At the PET-OMat-S (machine-learned potential) level, MnFe3Ge8 (C222) shows a cell volume of 350.8 Å³ and a number of formula units Z of 2.
According to HSE, monoclinic LiY<sub>2</sub>TaO<sub>6</sub> (P2<sub>1</sub>/c) has a cell volume of 239.6 Å³ and a number of formula units Z of 2.
At the RPBE level, Ba6N2BiSb (P-6m2) shows a cell volume (Z = 1) of 366.6 Å³.
According to HSEsol, orthorhombic CdAsP (I2<sub>1</sub>2<sub>1</sub>2<sub>1</sub>) has a cell volume of 276.1 Å³, a number of formula units Z of 4 and a volume per atom of 23.01 Å³.
According to optB88-vdW, rhombohedral tungsten disulphide has a cell volume (hexagonal axes, Z = 3) of 166.3 Å³.
At the HSEsol level, tetragonal Ga<sub>2</sub>SbAs (I-42d) shows a cell volume of 400.2 Å³ and a number of atoms in the cell of 16.
At the HSE level, cubic Nb<sub>3</sub>Te (Pm-3n) shows a cell volume (Z = 2) of 143.6 Å³ and a volume per atom of 17.95 Å³.
At the GGA-PBEsol level, cubic Sr<sub>2</sub>HfSnO<sub>6</sub> (Fm-3m) shows a cell volume (Z = 4) of 543.4 Å³.